First-principles data

Crystal; Symmetry; System; Method; Average isomer shift relative to Ru metal [mm/s]
Ir3Ru3Cr2; Pm; ruthenium-99 Mössbauer spectra; r²SCAN; -0.04